| compound | space group | case | theory | remark | result |
|---|---|---|---|---|---|
| SiTe2 | Ibam | (110)-oriented surface | r²SCAN | - | surface ionization potential 5.24 eV |
| CrB-type YbSi | - | - | r²SCAN | metallic, and in good metals electrons carry most of the heat | Pugh ratio (K/G) 1.34; longitudinal wave speed cL 4.21 km s⁻¹; vt 2.58 km s⁻¹; average sound speed v_avg 2.84 km s⁻¹; Debye temperature 303 K; minimum lattice thermal conductivity 0.67 W/m·K |
| Pb2ThCl8 | Cm | - | r2SCAN+rVV10 | - | energy above the ground-state hull 40 meV per atom; cohesive energy 4.03 eV/atom; ρ 5.22 g/cm3; energy of formation including the spin-orbit interaction -1.874 eV/atom |
| Y2FeCo3 | P63/mmc | - | r2SCAN + SOC | - | Co orbital moment for magnetization along the c axis 0.100 Bohr magnetons; Co orbital moment for magnetization along the a axis 0.097 Bohr magnetons |
| Ag2Cu2O3 | I41/amd | neutral Cu vacancy, Cu-rich | r²SCAN | - | unrelaxed defect formation energy 3.18 eV |
| Y3RhAu | P21/c | - | r²SCAN | - | N_4d(EF) of Y in states/(eV·Y atom) 0.85; N_4d(EF) of Rh in states/(eV·Rh atom) 0.18; N_5d(EF) of Au in states/(eV·Au atom) 0.063 |
| BaAg4Cd | P6/mmm | - | GGA-PBEsol | - | calculated band gap 0.00 eV |
| Pnma GeSe(001) on Pn-3m SiC2N4(110) | - | - | r2SCAN+rVV10 | - | separation work 0.245 J/m2; shortest nearest-neighbor distance across the interface 1.94 angstrom; interface dipole 0.0502 eV |